Computed values

Ba3NiSr (No. 221) by DFT-r2SCAN => colour CIELAB (L*) 82, colour CIELAB (a*) -3, colour CIELAB (b*) 6, colour CIELAB (C*) 6
CoLi4 (No. 87) by DFT-r2SCAN => volume 16.0 Å³/atom
CaYCu2Si2 (P-3m1) by DFT-r2SCAN => mean Bader basin volume (Ca) 14.0 Å³, mean Bader basin volume (Y) 15.4 Å³, mean Bader basin volume (Cu) 18.7 Å³, mean Bader basin volume (Si) 24.8 Å³
Hf2Ge (I4/mcm) by DFT-r2SCAN => unscreened plasma energy of free electrons 3.82 eV, least unscreened plasma energy over polarisations 2.87 eV, sunlight absorbed by an opaque piece 48 %, daylight through a 10 nm film 29 %, mean interband ε2 from 800 to 2500 nm 22
K4O4Sn (No. 2) by Boltzmann equation in the hybrid HSE06 => share of the lattice thermal conductivity that is tunnelling between modes at 300 K by the Boltzmann equation in HSE06 29.00 %, ratio of the best direction's lattice thermal conductivity to the worst's at 300 K by the Boltzmann equation in HSE06 1.18, lattice thermal conductivity in HSE06 at 300 K in the worst direction 1.20 W/(m K), mean width of the phonons, as a share of their frequency, at 300 K by the Boltzmann equation in HSE06 5.50 %, mean lattice thermal conductivity at 300 K by the Boltzmann equation in HSE06 1.32 W/(m K)
BaFePu2N4 (Cmcm) by DFT-r2SCAN => resistivity times mean free path along worst axis 438 ×10⁻¹⁶ Ω m², spin polarisation of current 100 %
Li2PaBr6 (P-31c) by r2SCAN+rVV10 => energy above hull 0.0 meV/atom, cohesive energy 3.83 eV/atom, density 4.66 g/cm³, formation energy with spin-orbit coupling -1.717 eV/atom
In2ScAlO6 (R-3) by DFT-r2SCAN => density 5.890 g/cm³, mean distance to the nearest neighbour 1.975 Å, lattice constant a 5.364 Å, lattice constant c 13.49 Å, mean distance from the In site to its 3 nearest neighbours 2.092 Å
WMo3 (Cmcm) by DFT-r2SCAN => states at the Fermi level 0.49 per eV per atom
AsCaFO4Zn (No. 15) by r2SCAN shifted to the HSE06 gap => refractive index at 589 nm (nearly perpendicular to the bc plane) 1.73, refractive index at 589 nm (at 10° from c) 1.73, refractive index at 589 nm (along b) 1.76
Ca3CuZn2 (No. 62) by DFT-r2SCAN => field gradient Vzz (Cu) 3.26 ×10²¹ V/m², field gradient's asymmetry (Cu) 0.01, quadrupole coupling size (Cu) 17.3 MHz, highest NQR line (Cu) 8.66 MHz
SiTi5 (No. 155), (10-10) face, t_film = 5.7 Å by DFT-PBEsol => density of states within about 0.2 eV of the Fermi level 1.482 states/eV per atom